formula & symmetry & theory & conventional cell volume [Å³] & number of formula units Z & volume per atom [Å³] \\
\hline
Ti2Fe2Co2SnGe & P4mm & r2SCAN meta-GGA & 105.0 & 1 & 13.13 \\